Computed values

Am₃SbO₃ (C2/m)
functional: r2SCAN
N(EF) with SOC: 0.76 per eV per atom

KCuTeSe₃ (P2₁/m)
functional: r2SCAN+rVV10
N(EF) with SOC: 0.15 per eV per atom

Ba2IrPt3Sb4 (P-4m2)
functional: r2SCAN
N(EF) with SOC: 0.56 per eV per atom

Ta₂AuZn (P4mm)
functional: r2SCAN
N(EF) with SOC: 0.59 per eV per atom

Hf₅In₂ (C2/m)
functional: r2SCAN
N(EF) with SOC: 0.85 per eV per atom

Sc₂PdPt (Fm3̄m)
functional: r2SCAN
N(EF) with SOC: 0.55 per eV per atom

BaMg₃Au (P2₁/m)
functional: r2SCAN
N(EF) with SOC: 0.47 per eV per atom

Mn₃Pt₄Zn (Pmmm)
functional: r2SCAN
N(EF) with SOC: 0.17 per eV per atom
cohesive energy including spin-orbit coupling: 4.66 eV/atom

SrLaTe₂ (P3̄m1)
functional: r2SCAN+rVV10
N(EF) with SOC: 0.39 per eV per atom

Ca₂AuGa₃ (Fmmm)
functional: r2SCAN
N(EF) with SOC: 0.41 per eV per atom

Ag₂SnTe₃ (Cc)
functional: r2SCAN+rVV10
N(EF) with SOC: 0.006 per eV per atom

MgPt₇ (Fm3̄m)
functional: r2SCAN
N(EF) with SOC: 1.07 per eV per atom
cohesive energy including spin-orbit coupling: 5.05 eV/atom